Computed values

When AgCa$_{2}$TeO$_{6}$ (P1) is calculated with DFT-r2SCAN, the effective mass of holes at an angle of 12° to [1−10] is 8.4 m_0 and the effective mass of holes at an angle of 17° to [110] is 11 m_0.

When GaLiAs$_{2}$O$_{7}$ (C2) is calculated with DFT-r2SCAN, the hole mass along the b-axis is 2.3 m_0, the m* of holes at 9° from the normal to (001) is 4.0 m_0 and the hole effective mass m$_{h}$* at 9° from [100] is 12 m_0.

When Mg4ReN5 (I4) is calculated with DFT-r2SCAN, the effective mass of holes in the a–b plane is 1.5 m_0 and the c-axis hole effective mass is 4.2 m_0.

We ran r2SCAN+rVV10 on boron thiophosphate (I222) and found that its effective mass of holes in the a direction is 0.93 m_0, its hole mass along the b-axis is 1.8 m_0 and its c-axis hole effective mass is 4.5 m_0.

When Cs2PbHgO4 (C2) is calculated with DFT-r2SCAN, the hole eff. mass (10° from bc-plane normal) is 3.0 m_0, the hole effective mass at 10° from the c axis is 8.6 m_0 and the hole mass along the b-axis is 9.4 m_0.

We ran r2SCAN+U on BaMnO2Cl (Cmcm) and found that its c-axis hole effective mass is 1.9 m_0 and its effective mass of holes in the a direction is 10 m_0.

We ran DFT-r2SCAN on magnesium tetraphosphide (P2$_{1}$/c) and found that its hole effective mass at 29° from the c axis is 0.29 m_0, its hole mass along the b-axis is 0.62 m_0 and its hole eff. mass (29° from bc-plane normal) is 1.1 m_0.

When BeLiAs (P4/nmm) is calculated with DFT-r2SCAN, the effective mass of holes in the a–b plane is 0.25 m_0 and the c-axis hole effective mass is 0.83 m_0.

When KBS$_{3}$ (P2$_{1}$/c) is calculated with DFT-r2SCAN, the hole effective mass m$_{h}$* at 6° from [100] is 1.4 m_0, the hole mass along the b-axis is 1.6 m_0 and the m* of holes at 6° from the normal to (001) is 3.3 m_0.

We ran r2SCAN+U+rVV10 on FeCaKCl$_{5}$ (C2/c) and found that its effective mass of holes at an angle of 9° to [101] is 19 m_0 and its effective mass of holes at an angle of 3° to [10−1] is 20 m_0.

We ran r2SCAN+rVV10 on CrB$_{6}$H$_{16}$ (P-1) and found that its hole effective mass m$_{h}$* at 6° from [100] is 4.3 m_0 and its m* of holes at 8° from the normal to (001) is 46 m_0.

When Zn(NO3)2 (R3) is calculated with r2SCAN+rVV10, the effective mass of holes in the a–b plane is 2.4 m_0.

We ran r2SCAN+rVV10 on CaAl$_{2}$N$_{8}$H$_{16}$ (Pc) and found that its effective mass of holes in the a direction is 1.4 m_0, its hole mass along the b-axis is 31 m_0 and its c-axis hole effective mass is 44 m_0.

We ran r2SCAN+rVV10 on Ba2HfSeS3 (Immm) and found that its c-axis hole effective mass is 0.58 m_0, its hole mass along the b-axis is 1.3 m_0 and its effective mass of holes in the a direction is 1.8 m_0.

When LiHfON (P4/mmm) is calculated with DFT-r2SCAN, the effective mass of holes in the a–b plane is 0.16 m_0 and the c-axis hole effective mass is 1.8 m_0.

We ran DFT-r2SCAN on α-bismuth triborate and found that its hole effective mass m$_{h}$* at 3° from [100] is 1.4 m_0, its hole mass along the b-axis is 2.0 m_0 and its m* of holes at 3° from the normal to (001) is 22 m_0.

We ran r2SCAN+U on NaV$_{3}$S$_{2}$O$_{14}$H$_{6}$ (R-3m) and found that its effective mass of holes in the a–b plane is 5.5 m_0.

We ran DFT-r2SCAN on AcON (C2/m) and found that its hole mass along the b-axis is 0.83 m_0, its hole effective mass m$_{h}$* at 18° from [100] is 2.3 m_0 and its m* of holes at 18° from the normal to (001) is 7.1 m_0.

We ran r2SCAN+rVV10 on Hg$_{2}$AgBSe$_{4}$ (I-4) and found that its effective mass of holes in the a–b plane is 0.67 m_0 and its c-axis hole effective mass is 0.54 m_0.

When C$_{32}$H$_{26}$N$_{2}$O$_{4}$ (P-1) is calculated with r2SCAN+rVV10, the effective mass of holes in the a direction is 0.99 m_0.

We ran r2SCAN+rVV10 on PdCs$_{3}$S$_{2}$ (R-3c) and found that its effective mass of holes in the a–b plane is 8.5 m_0 and its c-axis hole effective mass is 13 m_0.

We ran DFT-r2SCAN on KCsTeO$_{3}$ (P-3m1) and found that its effective mass of holes in the a–b plane is 28 m_0 and its c-axis hole effective mass is 1.6 m_0.

We ran r2SCAN+rVV10 on Zn(BF4)2 (C2/c) and found that its hole effective mass m$_{h}$* at 14° from [100] is 5.7 m_0, its m* of holes at 14° from the normal to (001) is 14 m_0 and its hole mass along the b-axis is 14 m_0.

When TlPbAsF6 (P3) is calculated with r2SCAN+rVV10, the effective mass of holes in the a–b plane is 6.9 m_0 and the c-axis hole effective mass is 3.0 m_0.